Se replacing P (Se$_\text{P}$) (site 3 of 3) in Ga$_8$P$_3$As$_5$ (Cm) (on 1 of 6 sublattice sites) was studied in DFT (r2SCAN) (remark: doubtful), where its ΔE$_{sub}$ equals 0.75 eV. Within DFT (PBEsol), Bi replacing Sb (Bi$_\text{Sb}$) in Zn$_3$SbI$_3$ (Pm) (on 1 of 4 sublattice sites) is found to have a ΔE$_{sub}$ of 0.51 eV. S substituting for O (next to 6 Cd) in Cd4HgO5 (C2/m) (1 in 15) was studied in DFT (PBEsol), where its ΔE$_{sub}$ equals 1.56 eV. Au replacing Si (Au$_\text{Si}$) (4-fold site) in Pt$_2$Si$_3$ (P6$_3$/mmc) (on 1 of 18 sublattice sites) was studied in MACE-MPA-0 (machine-learned potential), where its ΔE$_{sub}$ equals 1.01 eV. As replacing Se (As$_\text{Se}$) (site 5 of 5) in Mg$_2$Cd$_4$Se$_5$Te (P1) (on 1 of 20 sublattice sites) was studied in DFT (LDA) (remark: doubtful: it includes the strain energy of another functional's geometry), where its ΔE$_{sub}$ equals 2.29 eV. Ge replacing Te (Ge$_\text{Te}$) in tetradymite-type Sb$_2$SeTe$_2$ (R$\bar{3}$m) (on 1 of 14 sublattice sites) was studied in rVV10, where its ΔE$_{sub}$ equals 1.34 eV. Within DFT (PBEsol), Sn replacing Sb (Sn$_\text{Sb}$) in TiNb$_2$Sb (P4$_2$/mmc) (on 1 of 8 sublattice sites) is found to have a ΔE$_{sub}$ of 0.42 eV. As replacing P (As$_\text{P}$) in ScAgP$_2$O$_7$ (C2) (on 1 of 6 sublattice sites) was studied in PET-OMat-S (machine-learned potential), where its ΔE$_{sub}$ equals 3.86 eV.